We ran the study of a defect (r2SCAN+rVV10, against HSE06's band edges, with one trapped carrier's self-interaction removed) on S on Cl's site in Tl3CdICl4 in C2/m and found that its formation energy of the defect with the Fermi level at mid-gap, under growth conditions that favour it is 0.15 eV.
When lithium incorporated on the yttrium sublattice in yttrium oxytungstate in P2/c is calculated with the study of a defect (r2SCAN, against HSE06's band edges), the formation energy of the defect with the Fermi level at mid-gap, under growth conditions that favour it is 1.68 eV.
We ran the study of a defect (r2SCAN+rVV10, against HSE06's band edges) on an interstitial nickel atom in MgHgZn2Se4 (magnesium mercury zinc selenide) in I-42m and found that its formation energy of the defect with the Fermi level at mid-gap, under growth conditions that favour it is 1.63 eV and its interstitial formation energy at mid-gap (elemental reference) is 1.34 eV.
When sodium incorporated on the magnesium sublattice in Cs4Mg3Cd3Te8 (cesium magnesium cadmium telluride) in I222 is calculated with the study of a defect (r2SCAN+rVV10, against HSE06's band edges), the formation energy of the defect with the Fermi level at mid-gap, under growth conditions that favour it is 0.10 eV.
We ran the study of a defect (r2SCAN, against HSE06's band edges) on carbon incorporated on the oxygen sublattice in Cu2GeO3 in Cc and found that its formation energy of the defect with the Fermi level at mid-gap, under growth conditions that favour it is 3.66 eV.
When K on Pb's site in Pb2ZrTiO6 in I4mm is calculated with the study of a defect (r2SCAN, against HSE06's band edges), the formation energy of the defect with the Fermi level at mid-gap, under growth conditions that favour it is -0.40 eV.
When an interstitial bromine atom in Ag2CuPTe4 in I-4 is calculated with the study of a defect (r2SCAN+rVV10, against HSE06's band edges), the formation energy of the defect with the Fermi level at mid-gap, under growth conditions that favour it is 1.49 eV and the interstitial formation energy at mid-gap (elemental reference) is 0.41 eV.
When selenium incorporated on the tellurium sublattice in ordered Cd0.2Zn0.8Te in P3m1 is calculated with the study of a defect (r2SCAN+rVV10, against HSE06's band edges), the formation energy of the defect with the Fermi level at mid-gap, under growth conditions that favour it is 0.07 eV.
We ran the study of a defect (r2SCAN, against HSE06's band edges) on an interstitial copper atom in Ti3W2O12 (titanium tungsten oxide) in Pbcn and found that its formation energy of the defect with the Fermi level at mid-gap, under growth conditions that favour it is -0.90 eV and its interstitial formation energy at mid-gap (elemental reference) is -0.90 eV.